Within r2SCAN, Rh₆Zn₅P in Immm is found to have a Rh 4d electron count per atom (filled states) of 8.6, a rhodium 4d band centre (filled states only, Fermi level at zero) of -2.48 eV, a Zn 3d electron count per atom (filled states) of 10, a zinc 3d band centre (filled states only, Fermi level at zero) of -7.09 eV, a P 3p electron count per atom (filled states) of 3.4 and a phosphorus 3p band centre (filled states only, Fermi level at zero) of -5.61 eV. AgAu₅Al₂ in Immm was studied in r2SCAN, where its mean Bader atomic volume of silver equals 17.6 Å^3, its mean Bader atomic volume of gold equals 20.8 Å^3 and its mean Bader atomic volume of aluminum equals 7.9 Å^3. Within r²SCAN with HSE06 band edges, AlGaAs₂(110) covered by PtGe₂ (remark: this method failed a lab check: a barrier's change between two contacts on one III–V crystal; this method failed a lab check: a barrier's change between two nitrides or other such compounds on Si or Ge) is found to have an n-type Schottky barrier of 1.27 eV and a p-type Schottky barrier of 0.47 eV. Within r²SCAN+rVV10, P4̄m2 InGaAs₂(100) [zincblende (110)]/F4̄3m GaAs(110) is found to have a work per unit area to separate the interface into two free surfaces of 1.63 J/m2, a shortest film–substrate distance of 2.43 Å and a dipole potential step across the interface of 0.0687 eV. Within r2SCAN, AgCuZnGeTe₄ in I4̄ is found to have a lattice parameter a of 6.129 Å, a unit cell dimension c of 12.29 Å, a density ρ of 5.899 g/cm³ and a mean nearest-neighbour (NN) spacing of 2.607 Å. Within r²SCAN with HSE06 band edges, S substituting for O (S_O) in CrVO4-type indium phosphate (Wyckoff site 8g, x = 0.24, y = 0.47, z = 0.25, growth conditions minimizing the defect's E_form) is found to have a formation energy at the VBM for charge state +1 of 0.35 eV and a formation energy at the VBM for charge state 0 of 1.28 eV. Within r²SCAN+rVV10, La₅As₄Se in Immm is found to have a real relative permittivity (n² − k²) at 633 nm of 9.7 and an imaginary relative permittivity (2nk) at 633 nm of 7.4. Within r²SCAN with HSE06 band edges, N on O's site in tetragonal LaOF in P4/nmm (in the growth that favours it most) is found to have a formation energy at the VBM for charge state +2 of -2.10 eV, a formation energy at the VBM for charge state 0 of 1.94 eV and a formation energy at the VBM for charge state -1 of 4.13 eV. Within r2SCAN, Cs₂AuIF₈ in Immm is found to have an E_above_hull of 21 meV/atom, an E_coh of 3.10 eV/atom, a density ρ of 5.23 g/cm³ and a formation energy with SOC of -2.025 eV/atom. Within r2SCAN, Pd3Ge2 in Cmcm is found to have an interband ε_2 at 3 eV of 12 and an interband ε_2 at 5 eV of 7.6. Within HSE06, EuZn₂P₂ in P3̄m1 is found to have a calculated band gap of 0.6 eV. La2Pd4AgP3 in P-4m2 was studied in r2SCAN, where its CIE 1976 lightness equals 70, its colour parameter a* equals 3, its CIELAB b* equals -2 and its chroma (C*_ab) equals 4. Within PBEsol, Ga3Al3Sb4As2 in P3m1 is found to have a C33 of 115.3 GPa, a C44 of 29.02 GPa, a Voigt-Reuss-Hill Poisson ratio ν_VRH of 0.260, an estimated Vickers hardness (empirical correlation) of 4.988 GPa, a speed of sound (longitudinal, polycrystalline) of 4.603 km/s and a transverse acoustic velocity v_T in polycrystalline form of 2.622 km/s. Within r2SCAN, Y₂Au₄ZnIn in P4/mmm is found to have a g(E_F) of 0.45 per eV per atom. Within r2SCAN, Hf₂Be₁₇ in P6₃/mmc is found to have an orbital-resolved DOS at E_F for Hf 5d (eV⁻¹ per Hf atom) of 0.38. Within r2SCAN, Mg₃Rh₃Zn in Cmmm is found to have a g(E_F) of 0.38 per eV per atom. Within r²SCAN+U, SrNi₂(AsO₄)₂·2H₂O in C2/m is found to have a net spin moment of 0.0 μ_B/atom. Within HSE06, NbRhSn in F4̄3m (+0.75% [111] uniaxial strain) is found to have a calculated lowest direct bandgap of 1.523 eV. Within TASK, Al₂Ga₂Sb₃P in Cmm2 is found to have a hole effective mass (harmonic mean over directions) of 0.188 m_e. UIrGe in Pnma was studied in r2SCAN, where its net spin moment equals 0.0 μ_B/atom. Within PBEsol, TaNbN₂ in P6̄ is found to have an E_f of -1.3 eV/atom. Within HSE06, PdTeSe in P3m1 is found to have a density of states within about 0.2 eV of the Fermi energy of 0.304 states/eV per atom and an average electron speed at the Fermi level of 6.381 10⁵ m/s. La2HfFe9 in R-3m was studied in r²SCAN + SOC, where its μ_orb of La (spins ∥ c) equals -0.014 Bohr magnetons. A (110) slab of BaSn₂Te₃ in Pmc2₁ (12.3 Å thin film) was studied in r2SCAN, where its surface energy γ equals 0.3 J/m2. Within r2SCAN, a (101) slab of Zr₄ON in I4₁md (top layer Zr, then Zr₂O, Zr and N) is found to have an E_vac − E_F of 3.9 eV. Within r2SCAN, Ga₃Bi in P6₃/mmc is found to have a g(E_F) of 0.40 per eV per atom. NiRuSn4 in I4/mcm was studied in r2SCAN, where its shortest Ru–Sn bond length equals 2.76 Å and its shortest Ni–Ru bond length equals 2.82 Å. Within r2SCAN, TiNb₂In in P4/mmm is found to have an interband ε_2 at 0.5 eV of 61, an interband ε_2 at 0.75 eV of 64, an interband ε_2 at 1 eV of 39, an interband ε_2 at 1.25 eV of 29, an interband ε_2 at 1.5 eV of 30 and an interband ε_2 at 2 eV of 25. SrAg₂SnSe₂S₂ in C2 was studied in HSE06 + SOC, where its σ/τ (undoped, 600 K) equals 0.00078 ×10¹⁸ per Ω m s and its σ/τ (undoped, 900 K) equals 0.021 ×10¹⁸ per Ω m s. Within r2SCAN, TaMoN in P4/nmm (remark: without LO-TO splitting) is found to have a maximum zone-center phonon frequency (no LO-TO splitting) of 601 cm-1. Within r2SCAN, PuFe2Si2 in C2/m is found to have a mean Bader atomic volume of plutonium of 19.6 Å^3, a mean Bader atomic volume of iron of 13.0 Å^3 and a mean Bader atomic volume of silicon of 16.6 Å^3. A neutral Al vacancy (V_Al) in chalcopyrite silver aluminum telluride (in the aluminum-rich limit) was studied in r²SCAN+rVV10, where its E_f (unrelaxed) equals 3.62 eV.